crystal	space group	functional	CIELAB lightness	redness (a*)	CIELAB b*	chroma (C*ab)
Y4SiAsSe2	P2/m	DFT (r2SCAN)	63	1	1	2